Calculated properties

| Crystal | Space group | Theory | Result |
|---|---|---|---|
| LaBiO3 | R-3, #148 | HSE06 hybrid DFT | unit-cell volume (hexagonal axes) 529.5 Å³; number of formula units Z 6 |
| CsTlCuVTe4 | Cc | r²SCAN+rVV10 | conventional cell volume 1075 Å³; number of formula units Z 4; volume per atom 33.58 Å³ |
| Tb2SeS3 | Cc, #9 | r2SCAN meta-GGA | volume of the unit cell (24 atoms) 507.4 Å³ |
| potassium orthovanadate | I-43m, #217 | r²SCAN+rVV10 | unit cell volume (Z = 2) 272.5 Å³ |
| Y2Co15Cu2 | R-3m, #166 | r2SCAN meta-GGA | unit cell volume (hexagonal axes, 57 atoms) 727.9 Å³ |
| SmMn2Si2 | I4/mmm, #139 | r2SCAN meta-GGA | conventional cell volume 173.4 Å³; number of formula units Z 2 |
| cubic perovskite EuNbO3 | - | r2SCAN meta-GGA | volume of the unit cell 65.55 Å³; number of formula units Z 1 |
| In2Bi2Te5 | P-3m1, #164 | r²SCAN+D4 | volume of the conventional unit cell (Z = 1) 295.0 Å³ |